Simulation summary

At the r²SCAN+rVV10 level, CoMn3Sb5 in P3m1 (remark: the magnetic order is undecided) shows a net magnetic moment of 11.79 μB/formula unit. At the DFT (r2SCAN) level, Ga6Au3Ca2 in P-62m shows a net magnetic moment of 0.00 μB/formula unit. According to MS-PBEl, MnRb2I5Br in I4mm (remark: another spin order may be lower) has a net magnetic moment of 3.00 μB/formula unit. According to r²SCAN+U, GaMoO4 in I41md has a net magnetic moment of 0.00 μB/formula unit. At the DFT (r2SCAN) level, IrRa2H4 in P4_2/mnm shows a net magnetic moment of 0.98 μB/formula unit. At the r²SCAN+rVV10 level, Sr3Ca2Bi3 in P63/mcm (remark: the magnetic order is undecided) shows a net magnetic moment of 0.98 μB/formula unit. At the DFT (r2SCAN) level, Fe4ZrSi2 in Pnnm shows a net magnetic moment of 9.28 μB/formula unit. According to DFT (PBEsol), Al2CuZr in R-3m has a net magnetic moment of 0.00 μB/formula unit. At the r²SCAN+U level, SnMnSb2O8 in Cmmm shows a net magnetic moment of 0.00 μB/formula unit. According to DFT (r2SCAN), LaOS in Cmce has a net magnetic moment of 0.00 μB/formula unit. According to r²SCAN+rVV10, In2AgLiSe4 in P2/m has a net magnetic moment of 0.00 μB/formula unit. According to PBEsol+SOC, NpB2 in P6/mmm has a net magnetic moment of 0.00 μB/formula unit. According to DFT (PBE), YB6 in Pm-3m has a net magnetic moment of 0.00 μB/formula unit. At the DFT (r2SCAN) level, NiVCaP2 in I-4m2 shows a net magnetic moment of 1.06 μB/formula unit. At the DFT (r2SCAN) level, CuCo2Y5 in I4/mcm shows a net magnetic moment of 0.00 μB/formula unit. According to DFT (r2SCAN), Ru3W in Pmma has a net magnetic moment of 0.00 μB/formula unit.